{"formula": "Ba5Pt2Ge", "sg": "I4/mcm, #140", "xc": "DFT-r2SCAN", "stiffness coefficient c11 [GPa]": 47.5, "stiffness coefficient c12 [GPa]": 25.9, "stiffness coefficient c13 [GPa]": 21.3, "stiffness coefficient c33 [GPa]": 39.7, "stiffness coefficient c44 [GPa]": 13.9, "stiffness coefficient c66 [GPa]": 9.4}
{"formula": "LuCuO2", "sg": "R-3m, #166", "xc": "DFT-HSE06", "calculated lowest direct bandgap [eV]": 4.121}
{"formula": "HfVSi", "sg": "P4/nmm, #129", "xc": "DFT-r2SCAN", "root mean square atomic displacement (Hf, ∥ c, 298 K) [angstrom]": 0.056, "rms displacement of Hf perpendicular to c at 298 K [angstrom]": 0.059, "root mean square atomic displacement (V, ∥ c, 298 K) [angstrom]": 0.053, "rms displacement of V perpendicular to c at 298 K [angstrom]": 0.066, "root mean square atomic displacement (Si, ∥ c, 298 K) [angstrom]": 0.063, "rms displacement of Si perpendicular to c at 298 K [angstrom]": 0.064}
{"formula": "amorphous Ga24Se76", "xc": "r2SCAN with HSE06's shift", "remark": "a learned potential made the glass", "RI at 1550 nm": 2.654}
{"formula": "NiCu3", "sg": "R-3m, #166", "case": "(11-20) slab, 3.7 Å thick", "xc": "DFT-r2SCAN", "vacuum work function [eV]": 4.4}
{"formula": "ScRuRhGa", "sg": "F-43m, #216", "xc": "DFT-HSE06", "N(E) within ~0.2 eV of EF [states/eV per atom]": 0.433, "average Fermi velocity [10⁵ m/s]": 6.493, "G_VRH [GPa]": 84.97, "E_VRH [GPa]": 221.0, "C11 [GPa]": 305.8, "C12 [GPa]": 124.2}
{"formula": "AgMg2F5", "sg": "Cmcm", "case": "holes", "xc": "r2SCAN + spin-orbit coupling", "thermopower at 600 K for a doping level of 1e+18 cm⁻³ [μV/K]": 804, "thermopower at 600 K for a doping level of 1e+19 cm⁻³ [μV/K]": 606, "thermopower at 600 K for a doping level of 1e+20 cm⁻³ [μV/K]": 407, "thermopower at 600 K for a doping level of 1e+21 cm⁻³ [μV/K]": 208}
{"formula": "Tl2BiSbS4", "sg": "Imma", "xc": "r2SCAN+rVV10", "⟨V_Bader⟩(Tl) [Å^3]": 28.0, "⟨V_Bader⟩(Bi) [Å^3]": 22.6, "⟨V_Bader⟩(Sb) [Å^3]": 21.3, "⟨V_Bader⟩(S) [Å^3]": 26.7}
{"formula": "PtFeCo6", "sg": "Cmmm", "xc": "HSE03", "atomic volume [Å³ per atom]": 13}
{"formula": "Ag2GeS2Te", "sg": "Imm2", "case": "(100) surface, 8.3 Å film", "xc": "HISS", "calculated band gap Eg [eV]": 2.3}
{"formula": "Ni4Cu3Al", "sg": "I4/mmm, #139", "xc": "EAM (force field)", "remark": "doubtful: it relaxed to a cell whose proportions differ from the given one's by over 8%", "bulk modulus B [GPa]": 110}
{"formula": "Cu2CdGeS3Se", "sg": "Cm, #8", "xc": "DFT-HSE06", "unit cell dimension a [angstrom]": 7.913, "b-axis lattice constant [angstrom]": 7.884, "c [angstrom]": 6.629, "density [g/cm³]": 4.844, "average nearest-neighbor distance [angstrom]": 2.316, "β (conventional cell) [°]": 126.1}
{"formula": "Mn2IrPd2", "sg": "Cmmm, #65", "case": "(010) slab", "xc": "DFT-r2SCAN", "vacuum work function [eV]": 4.8}
{"formula": "CoAl4", "sg": "Cmmm", "xc": "DFT-r2SCAN", "spectral width of the hyperbolic regime [eV]": 0.00, "average interband dielectric loss factor ε″ over the 800–2500 nm band": 28}
{"formula": "Ti2PdGe2", "sg": "C2/m, #12", "xc": "DFT-r2SCAN", "remark": "metallic, and in good metals electrons carry most of the heat", "K/G": 2.87, "speed of longitudinal sound waves [km/s]": 5.47, "sound velocity vT (shear mode) [km/s]": 2.67, "average acoustic velocity [km/s]": 3.00, "TD [K]": 354, "minimum lattice thermal conductivity [W/m-K]": 0.95}
{"formula": "SiAsS", "sg": "P-1", "case": "holes", "xc": "r2SCAN + spin-orbit coupling", "thermopower at room temperature for a doping level of 1e+18 cm⁻³ [μV/K]": 550, "thermopower at room temperature for a doping level of 1e+19 cm⁻³ [μV/K]": 353, "thermopower at room temperature for a doping level of 1e+20 cm⁻³ [μV/K]": 166, "thermopower at room temperature for a doping level of 1e+21 cm⁻³ [μV/K]": 42}
{"formula": "BeZn3Se2STe", "sg": "Cm, #8", "xc": "PET-MAD-S 1.6 (machine-learned potential)", "remark": "without LO-TO splitting", "highest optical phonon frequency at Γ [1/cm]": 466}
{"formula": "Bi2MgTe4", "sg": "R-3m, #166", "xc": "r2SCAN+rVV10", "stiffness coefficient c11 [GPa]": 72.3, "stiffness coefficient c12 [GPa]": 22.8, "stiffness coefficient c13 [GPa]": 19.4, "stiffness coefficient c33 [GPa]": 36.8, "stiffness coefficient c44 [GPa]": 18.0, "stiffness coefficient c14 [GPa]": 6.6}
{"formula": "Zr2RhGa2", "sg": "P4/mbm, #127", "xc": "DFT-r2SCAN", "ε′(633 nm)": 10, "ε″(633 nm)": 20}
{"formula": "YCu2Al3", "sg": "P6/mmm, #191", "xc": "DFT-PBEsol", "bulk modulus B [GPa]": 107}
{"formula": "NdP5", "sg": "P21/m, #11", "xc": "DFT-r2SCAN", "average frequency weighted by the Nd partial VDOS [1/cm]": 110, "average frequency weighted by the P partial VDOS [1/cm]": 297}
{"formula": "orthorhombic perovskite lanthanum gallate", "case": "missing Ga atom", "xc": "r2SCAN with HSE06 band edges", "remark": "further charges may be stable", "N_unpaired (q = +1)": 0.00, "N_unpaired (q = -2)": 1, "N_unpaired (q = -3)": 0.00}
{"formula": "barium indate", "sg": "Ima2, #46", "case": "Cr on the In site, Wyckoff 4b, (x, y, z) = (0.25, 0.56, 0.03)", "xc": "r2SCAN with HSE06 band edges", "remark": "further charges may be stable", "N_unpaired (q = +3)": 0.00, "N_unpaired (q = +2)": 1, "N_unpaired (q = +1)": 2}
{"formula": "Mg2Ga2(CN2)5", "sg": "P-1, #2", "xc": "r2SCANh", "calculated minimum direct band gap [eV]": 3.95, "calculated band gap including spin-orbit coupling [eV]": 3.93, "density [g/cm³]": 2.56, "energy relative to competing phases [meV per atom]": 147}